Computed values

SevenNet-l3i5 (machine-learned potential) predicts that tetragonal magnesium zinc selenide (Mg$_{3}$Zn$_{2}$Se$_{5}$) (I$\bar{4}$m2, #119) has a unit cell volume of 513.8 Å³, a number of formula units Z of 2 and a volume per atom of 25.69 Å³.
r2SCAN predicts that monoclinic Al$_{2}$BiSbTe$_{4}$ (P2/m, #10) has a unit cell volume (Z = 1) of 225.7 Å³.
r²SCAN+rVV10 gives monoclinic Gd$_{3}$NTe$_{3}$ (P2$_{1}$/c, #14) a unit cell volume (28 atoms) of 804.2 Å³.
r²SCAN+U predicts that orthorhombic copper tungsten oxide (Cu$_{3}$WO$_{5}$) (Aem2, #39) has a unit cell volume of 478.1 Å³ and a number of atoms in the cell of 36.
r2SCAN gives FeCo2As (Fm-3m) a unit cell volume of 192.0 Å³, a number of formula units Z of 4 and a volume per atom of 12.00 Å³.
SevenNet-l3i5 (machine-learned potential) predicts that CsCl-type RuSc has a unit cell volume of 33.21 Å³ and a number of formula units Z of 1.
OFR2 predicts that orthorhombic palladium silicide (PdSi$_{2}$) (Pnnm, #58) has a unit cell volume of 94.17 Å³ and a number of formula units Z of 2.
PET-OMAD-S (machine-learned potential) gives Ba3SSe2 (Immm) a unit cell volume of 409.9 Å³ and a number of atoms in the cell of 12.
r2SCAN predicts that tetragonal Sc-Zr-Cu compound Sc$_{4}$ZrCu$_{5}$ (P4/mmm, #123) has a unit cell volume (10 atoms) of 170.3 Å³.
PBEsol predicts that hexagonal Sc$_{2}$CS (P6$_{3}$/mmc, #194) has a unit cell volume (Z = 2) of 119.0 Å³.
PET-OMat-S (machine-learned potential) predicts that Mn6SSe4Te (P3m1) has a unit cell volume (Z = 1) of 315.3 Å³.
r2SCAN gives orthorhombic sodium copper sulfide (Na$_{3}$Cu$_{4}$S$_{4}$) (Pbam, #55) a unit cell volume of 386.5 Å³ and a number of atoms in the cell of 22.
r2SCAN gives monoclinic Pt$_{12}$(BF$_{4}$)(PO$_{4}$)(SO$_{4}$)$_{10}$ (P2, #3) a unit cell volume (Z = 1) of 986.4 Å³ and a volume per atom of 13.70 Å³.
r²SCAN-L gives Cu3Au2Sn (C2/m) a unit cell volume (Z = 2) of 193.0 Å³.
HSE06 gives CdSnHg2Se4 (Pmn21) a unit cell volume of 501.0 Å³ and a number of formula units Z of 2.
r2SCAN gives monoclinic Ag$_{4}$Zn$_{2}$TiGeSe$_{8}$ (C2, #5) a unit cell volume (32 atoms) of 797.1 Å³.
r²SCAN+rVV10 gives rhombohedral caesium dichloroiodide (R$\bar{3}$m, #166) a unit cell volume (hexagonal axes) of 411.4 Å³, a number of formula units Z of 3 and a volume per atom of 34.28 Å³.
r²SCAN+rVV10 gives orthorhombic cobalt hafnium sulfide (CoHfS$_{3}$) (Pnma, #62) a unit cell volume of 405.0 Å³, a number of formula units Z of 4 and a volume per atom of 20.25 Å³.
MACE-MPA-0 (machine-learned potential) gives rhombohedral hafnium vanadium nitride (Hf$_{2}$V$_{2}$N$_{3}$) (R3m, #160) a unit cell volume (hexagonal axes) of 237.6 Å³ and a number of formula units Z of 3.
r2SCAN gives orthorhombic beryllium carbonate (P2$_{1}$2$_{1}$2$_{1}$, #19) a unit cell volume (20 atoms) of 202.4 Å³ and a volume per atom of 10.12 Å³.
r2SCAN gives orthorhombic cesium silver gold fluoride (Cs$_{2}$AgAuF$_{8}$) (Fmmm, #69) a unit cell volume of 1016 Å³, a number of formula units Z of 4 and a volume per atom of 21.16 Å³.
mBEEF gives tetragonal lead-tin yellow type I (I4/mmm, #139) a unit cell volume (14 atoms) of 214.1 Å³ and a volume per atom of 15.30 Å³.
r2SCAN predicts that LaGe (Cmcm) has a unit cell volume of 216.2 Å³ and a number of atoms in the cell of 8.
r2SCAN predicts that Ta4WMo5 (P4/mmm) has a unit cell volume of 164.6 Å³ and a number of formula units Z of 1.
LDA predicts that tetragonal zirconium niobium oxide (ZrNbO$_{4}$) (P$\bar{4}$m2, #115) has a unit cell volume of 62.37 Å³, a number of atoms in the cell of 6 and a volume per atom of 10.39 Å³.
Stillinger-Weber (force field) predicts that tetragonal cadmium zinc selenide (Cd$_{2}$ZnSe$_{3}$) (I$\bar{4}$m2, #119) has a unit cell volume of 311.2 Å³, a number of atoms in the cell of 12 and a volume per atom of 25.94 Å³.
r2SCAN predicts that Tl2MnSnSe4 (I-42m) has a unit cell volume of 451.2 Å³ and a number of atoms in the cell of 16.
HSE03+SOC gives orthorhombic Cs$_{2}$Ag$_{2}$ZnHgSe$_{4}$ (C222, #21) a unit cell volume of 575.8 Å³ and a number of formula units Z of 2.
PET-OMat-S (machine-learned potential) predicts that Hf2NiAl (Pmm2) has a unit cell volume (4 atoms) of 70.36 Å³.
HSE06 predicts that YAuAg (Cmcm) has a unit cell volume (12 atoms) of 260.9 Å³ and a volume per atom of 21.74 Å³.
PBEsol gives MgCuO₂ (P6̄m2, no. 187) a unit cell volume of 43.16 Å³ and a number of formula units Z of 1.
r²SCAN0 gives cubic calcium hexafluorozirconate a unit cell volume (Z = 4) of 614.7 Å³ and a volume per atom of 19.21 Å³.